Calculated properties

MnFe4Si3 (Im-3m) by r²SCAN+DMFT at 600 K with a fixed double counting, paramagnetic, from the conductivity under 0.5 eV → DMFT plasma energy from the partial conductivity sum rule with a cutoff of 0.5 eV 2.26 eV
GaFeMn2 (Imm2, #44) by r²SCAN+DMFT at 600 K with a fixed double counting, paramagnetic, from the conductivity under 0.5 eV → DMFT plasma energy from the partial conductivity sum rule with a cutoff of 0.5 eV 3.86 eV